LiZr2N3 (C2/m, no. 12); PBEsol; formation energy: -1.56 eV per atom
Ce3Si (Pm-3m); PBE; formation energy: -0.35 eV per atom
CsTaF6 (R-3); r2SCAN+rVV10; formation energy: -3.56 eV per atom
Cs2CrVF6 (I4/mmm, no. 139); r2SCAN+U; formation energy: -2.94 eV per atom